DFT results

We ran DFT (r2SCAN) on KScBr4 (Pmmn) and found that its unit-cell volume is 405.5 Å³ and its number of atoms in the cell is 12.

We ran PET-OMat-S (machine-learned potential) on Nb2VGe6 (C222) and found that its unit cell volume is 288.4 Å³, its number of formula units Z is 2 and its volume per atom is 16.02 Å³.

We ran vdW-DF2 on Hf3ZrRh2 (P4/mmm) and found that its volume of the unit cell is 121.5 Å³ and its number of formula units Z is 1.

When GaMoSbO6 (P42nm) is calculated with DFT (r2SCAN), the volume of the conventional unit cell (Z = 2) is 198.5 Å³.